First-principles data

Compound & Space group & Theory & Result \\
\hline
LaTeF & P4/nmm & SevenNet-0+D3(BJ) (machine-learned potential) & conventional cell volume 136.4 Å³; number of atoms in the cell 6 \\
HfFeNiSi$_2$ & I$\bar{4}$m2 & r2SCAN+SOC & volume of the unit cell (Z = 2) 132.5 Å³ \\
In2Ga3P3Te3 & Pmm2 & MACE-MPA-0 (machine-learned potential) & unit cell volume (Z = 1) 302.2 Å³; volume per atom 27.47 Å³ \\
Ga$_2$AlAsTe$_3$ & Cm & r2SCAN meta-GGA & volume of the conventional unit cell 405.3 Å³; number of formula units Z 2 \\
CuCd & Pm-3m & r2SCAN meta-GGA & unit-cell volume 31.37 Å³; number of formula units Z 1 \\
SrPbZnSb$_2$ & Cmc2$_1$ & PET-MAD-S 1.6 (machine-learned potential) & unit cell volume 611.3 Å³; number of formula units Z 4; volume per atom 30.57 Å³ \\
Hf3InN & Pmmm & PET-OMAD-S (machine-learned potential) & volume of the unit cell 88.05 Å³; number of formula units Z 1 \\
Y$_4$SiPTeSe & P2/m & PET-OMat-S (machine-learned potential) & volume of the conventional unit cell (8 atoms) 203.2 Å³; volume per atom 25.40 Å³ \\
MnB4 & P21/c & r2SCAN+rVV10 & unit-cell volume (Z = 4) 143.6 Å³ \\
In4P3Sb & Amm2 & SOGGA & cell volume (16 atoms) 436.3 Å³; volume per atom 27.27 Å³ \\
Ti & Fm-3m & DFT-LDA & unit cell volume (4 atoms) 64.17 Å³ \\
GaOCl (gallium oxychloride) & Pca2$_1$ & r2SCAN meta-GGA & unit cell volume (12 atoms) 246.2 Å³; volume per atom 20.52 Å³ \\
Ga$_2$Al$_2$N$_3$As & Cmm2 & PET-OMAD-S (machine-learned potential) & volume of the unit cell (16 atoms) 215.0 Å³; volume per atom 13.44 Å³ \\
Nb$_5$Ir & P2/m & rMS-RPBEl & conventional cell volume 102.4 Å³; number of atoms in the cell 6; volume per atom 17.06 Å³ \\
Y$_2$ScIrGa$_3$SnGe & Pm & r2SCAN meta-GGA & unit cell volume (9 atoms) 179.3 Å³ \\
Mg2Sc2Ag3 & R-3m & r2SCAN meta-GGA & unit cell volume (hexagonal axes) 431.0 Å³; number of formula units Z 3 \\
BiRuLa$_2$O$_6$ & R3 & DFT (PBE) & volume of the unit cell (hexagonal axes) 457.1 Å³; number of formula units Z 3 \\
NaLaO$_2$ (sodium lanthanum oxide) & R$\bar{3}$m & SevenNet-l3i5 (machine-learned potential) & cell volume (hexagonal axes) 198.8 Å³; number of atoms in the cell 12 \\
Zr$_3$CuS & Cmcm & r2SCAN meta-GGA & volume of the unit cell (Z = 4) 384.2 Å³ \\
Sn$_2$OClF & Cmme & r2SCAN+rVV10 & cell volume V (Z = 4) 380.0 Å³ \\
ε-Ti2N & P42/mnm & DFT (PBE) & unit cell volume 74.45 Å³; number of formula units Z 2 \\
HfSbSiSe$_6$ & P$\bar{1}$ & HSE06+D3 & unit cell volume 906.8 Å³; number of formula units Z 4 \\
Al5P2As2Sb & Imm2 & r2SCAN meta-GGA & cell volume 461.2 Å³; number of formula units Z 2 \\
PdNiCu$_4$ & P4/mmm & HSEsol+SOC & unit cell volume (Z = 1) 70.47 Å³; volume per atom 11.75 Å³ \\